When rhombohedral CdGaPSe (space group #160) is calculated with PET-MAD-S 1.6 (machine-learned potential), the volume is 24.0 Å³/atom. We ran DFT-r2SCAN on YSc2Cu (space group Cmcm) and found that its electrons per atom (filled shells, Y 4d) is 2.2, its band centre from the Fermi level (filled shells, Y 4d) is -1.09 eV, its electrons per atom (filled shells, Sc 3d) is 1.9, its band centre from the Fermi level (filled shells, Sc 3d) is -1.06 eV, its electrons per atom (filled shells, Cu 3d) is 9.6 and its band centre from the Fermi level (filled shells, Cu 3d) is -3.41 eV. When orthorhombic NaO4TiY (space group #57) is calculated with DFT-r2SCAN (remark: has imaginary modes; without LO-TO splitting), the top optical phonon is 908 cm-1. We ran r2SCAN+D3(BJ)-ATM on PdAu6Ga (space group I4/mmm) and found that its energy of formation is -0.12 eV/atom. We ran HSE06 + SOC on monoclinic PSiZn (space group #12) and found that its undoped conductivity over relaxation time (best conducting, 300 K) is 0.0029 ×10¹⁸ per Ω m s, its undoped conductivity over relaxation time (best conducting, 600 K) is 0.25 ×10¹⁸ per Ω m s, its undoped conductivity over relaxation time (best conducting, 900 K) is 1.4 ×10¹⁸ per Ω m s, its undoped conductivity over relaxation time (second, 300 K) is 0.0014 ×10¹⁸ per Ω m s, its undoped conductivity over relaxation time (second, 600 K) is 0.12 ×10¹⁸ per Ω m s and its undoped conductivity over relaxation time (second, 900 K) is 0.67 ×10¹⁸ per Ω m s. When Li3CeZr2S6 (space group C2/m) is calculated with DFT-r2SCAN, the volume is 19.1 Å³/atom. When orthorhombic Ag2BaGeSe4 (space group #23) is calculated with r2SCAN+rVV10, the energy of formation is -0.84 eV/atom. We ran r2SCAN+U on orthorhombic F6MoRbZn (space group #74) and found that its hole mass (along b) is 1.5 m_e and its hole mass (along a) is 22 m_e. When Ba2Zn4AlSi3 (space group P-4m2) is calculated with DFT-r2SCAN, the nearest neighbours (Zn–Si) is 2.57 Å, the nearest neighbours (Zn–Al) is 2.63 Å and the nearest neighbours (Ba–Si) is 3.34 Å. We ran PET-OMat-S (machine-learned potential) on Ca10CuAg (space group I4/mmm) (-1.2% biaxial strain in the (110) plane) (remark: without LO-TO splitting) and found that its top optical phonon is 180 cm-1. When orthorhombic La2SiZn (space group #26) is calculated with DFT-PBEsol, the bulk modulus is 58 GPa. When triclinic HgC12N6H8Br2 (space group #2) is calculated with r2SCAN + SOC (remark: The undoped crystal's own electrons and holes change the coefficient by 10 μV/K or more up to 10¹⁸ per cm³ at 900 K, and the second set's often at heavier doping and lower temperature too. Those values hang on the gap, and on giving electrons and holes the same relaxation time. r2SCAN usually makes a gap too narrow. HSE06 gives these bands a gap of 2.51 eV), the undoped Seebeck coefficient (900 K) is 357 μV/K. When Ir at the Si position (Ir_Si) in davemaoite (CaO3Si) (space group #221) (1 in 7) is calculated with PET-OMat-S (machine-learned potential), the substitution energy is 7.51 eV. We ran DFT-r2SCAN on LaNiGe3 (space group I4mm) and found that its mean Bader charge (La) is 1.54 e, its mean Bader charge (Ni) is -0.43 e and its mean Bader charge (Ge) is -0.37 e. We ran DFT-r2SCAN on monoclinic Co5GaLa12 (space group #12) and found that its states at the Fermi level is 0.72 per eV per atom. When tetragonal HfMoO6Sn (space group #102) is calculated with DFT-HSE06, the electronic permittivity is 4.77, the refractive index is 2.18, the birefringence is 0.115, the reflectance below the gap is 0.138 and the electronic polarisability is 14.5 Å³ per formula unit. When hexagonal Al2EuPd3 (space group #191) is calculated with DFT-r2SCAN, the states at the Fermi level is 0.43 per eV per atom. When monoclinic F2O5Sb4 (space group #14) is calculated with r2SCAN and r2SCAN+rVV10 (remark: has imaginary modes), the electronic permittivity is 4.00, the refractive index is 2.00, the birefringence is 0.147, the reflectance below the gap is 0.111, the electronic polarisability is 23.1 Å³ per formula unit and the highest polar longitudinal frequency is 919 cm-1. When tetragonal BiLa5Sn2 (space group #140) is calculated with DFT-r2SCAN, the mean Bader charge (La) is 1.06 e, the mean Bader charge (Sn) is -1.76 e and the mean Bader charge (Bi) is -1.81 e. We ran GW (G0W0 from r2SCAN) on trigonal Al2AsBP2 (space group #156) (-1% biaxial strain in the (10-10) plane) and found that its calculated band gap is 1.84 eV. We ran r2SCAN+rVV10 on tetragonal VNi3(112) on a hexagonal Be(0001) substrate and found that its work of separation is 4.54 J/m², its shortest distance across is 2.07 Å and its contact potential is -0.22 eV. We ran DFT-r2SCAN on tetragonal CdMg30O32Zn (space group #123) and found that its electron Frohlich coupling is 1.79, its electron polaron binding is 157 meV, its electron polaron mass is 0.55 m_e, its hole Frohlich coupling is 4.76, its hole polaron binding is 435 meV and its mean longitudinal polar phonon is 85 meV. We ran r2SCAN+rVV10 on trigonal Ag2F(10-10) on an orthorhombic Sn2S3(001) substrate (remark: this method failed a lab check: work of separation) and found that its work of separation is 0.62 J/m². When tetragonal Au4Zn3 (space group #139) is calculated with DFT-r2SCAN, the states at the Fermi level is 0.28 per eV per atom.